Computed values

hexagonal Th₃Ni₅ (P-62m) by r²SCAN => interband imaginary permittivity ε″ at 3 eV 19, interband imaginary permittivity ε″ at 5 eV 11